Within LDA, S1 Se3 Sn5 Te1 [R3m, no. 160] is found to have a conventional cell volume (hexagonal axes) of 798.2 Å³ and a number of formula units Z of 3.

Within r2SCAN, CaPdSb2O6 [R3] (remark: doubtful: this method may have relaxed the cell to another structure than the given one) is found to have a volume of the unit cell (hexagonal axes) of 457.5 Å³, a number of atoms in the cell of 30 and a volume per atom of 15.25 Å³.

Within HSE06+D3, As2 Ba3 Ca1 F2 [P2_1, no. 4] is found to have a volume of the unit cell of 849.9 Å³ and a number of formula units Z of 4.

Hg4Zn5CdS6Te4 [Cm] was studied in Stillinger-Weber (force field), where its unit cell volume equals 1021 Å³ and its number of formula units Z equals 2.

Al1 Ga3 S1 Se1 Te2 [P3m1, no. 156] was studied in PBE+D3(BJ), where its cell volume equals 212.5 Å³, its number of formula units Z equals 1 and its volume per atom equals 26.56 Å³.

Within PET-OMAD-S (machine-learned potential), In3GaPAs3 [Pmm2] is found to have a unit cell volume (8 atoms) of 208.2 Å³.

Ca1 S4 Sr3 [Cmmm, no. 65] was studied in r2SCAN, where its cell volume equals 423.5 Å³ and its number of formula units Z equals 2.

Bi6 La1 Y5 [C2/m, no. 12] was studied in PET-OMAD-S (machine-learned potential), where its conventional cell volume (Z = 2) equals 750.3 Å³.

Within r2SCAN+rVV10, Mo1 N2 Zr1 [P6_3/mmc, no. 194] is found to have a cell volume V (Z = 2) of 86.64 Å³.

Within r2SCAN, O6 Os1 Sr2 Zn1 [I4/m, no. 87] is found to have a unit cell volume of 246.8 Å³, a number of formula units Z of 2 and a volume per atom of 12.34 Å³.

Ag1 Al1 Ge1 Se4 [I-4, no. 82] was studied in r2SCAN, where its volume of the conventional unit cell (Z = 2) equals 365.5 Å³.

Within LAK, Al3 As4 In2 Sb1 [Imm2, no. 44] is found to have a unit cell volume (20 atoms) of 545.5 Å³ and a volume per atom of 27.27 Å³.

Within PBEsol, ZrCuGeAs [P4/nmm] is found to have a volume of the conventional unit cell (8 atoms) of 129.4 Å³.

Ga4 Hf4 Ni7 [P-43m, no. 215] was studied in PBE, where its conventional cell volume equals 220.7 Å³ and its number of formula units Z equals 1.

Within MACE-MPA-0+D3(BJ) (machine-learned potential), HfTiO4 [I41md] is found to have a cell volume V (24 atoms) of 275.9 Å³.

Within PBEsol, H4 Na4 S3 Te1 [Cm, no. 8] is found to have a volume of the conventional unit cell (24 atoms) of 423.4 Å³.